When BaScGeH (P-6m2, hexagonal) is calculated with PBEsol+SOC, the calculated band gap is 0.00 eV.

When ErNb4C5 (R-3m, rhombohedral) is calculated with PBEsol (remark: 4f levels left out), the calculated band gap is 0.00 eV.

We ran PBE on ilmenite (FeTiO3) and found that its calculated band gap is 0.00 eV.

When Cs2ScInI6 (Fm-3m, cubic) is calculated with HSE06, the calculated band gap is 2.55 eV.